Calculated properties

At the r²SCAN level, the Cr 2p core level of Cr3B4 (Immm) (reference: chromium, in space group 229) shows a Fermi-level-referenced binding energy (BE) of 573.75 eV, a core-level ΔE_b of -0.51 eV, an initial-state core-level shift of -0.34 eV and a final-state contribution to the core-level shift of -0.18 eV.
At the r²SCAN level, the In 3d core level of Zr2InN (P63/mmc) (reference: indium, in space group 139) shows a Fermi-level-referenced binding energy (BE) of 443.63 eV, a core-level ΔE_b of -0.27 eV, an initial-state core-level shift of -0.32 eV and a final-state contribution to the core-level shift of 0.04 eV.
According to HSE06, the Zr(3d5/2) photoemission peak of hcp Zr has a Fermi-level-referenced binding energy (BE) of 178.00 eV.
At the HSE06 level, the Ni 2p3/2 core level of Mg2Ni (I4/mcm) shows a Fermi-level-referenced binding energy (BE) of 849.97 eV.
At the r²SCAN level, the Zn(2p) photoemission peak of ZnWN2 (P63mc, No. 186) (reference: zinc, in space group 194) shows a Fermi-level-referenced binding energy (BE) of 1022.69 eV, a core-level ΔE_b of 0.89 eV, an initial-state core-level shift of 0.22 eV and a final-state contribution to the core-level shift of 0.67 eV.
At the HSE06 level, the Ni(2p3/2) photoemission peak of CoNiSi4 (P4/mmm, No. 123) (remark: The crystal has few states at the Fermi level, so the lifted electron may raise that level in the supercell, and the energy with it. In r2SCAN such crystals' lines lay up to 0.8 eV above those with the electron taken out) shows a Fermi-level-referenced binding energy (BE) of 852.31 eV.
At the HSE06 level, the Si(2p3/2) photoemission peak of CrB-type YSi (Cmcm, No. 63) shows a Fermi-level-referenced binding energy (BE) of 98.87 eV.
According to r²SCAN, the Zr(3d) photoemission peak of WC-type ZrTe (reference: zirconium, in space group 194) has a Fermi-level-referenced binding energy (BE) of 179.79 eV, a core-level ΔE_b of 0.99 eV, an initial-state core-level shift of 1.05 eV and a final-state contribution to the core-level shift of -0.06 eV.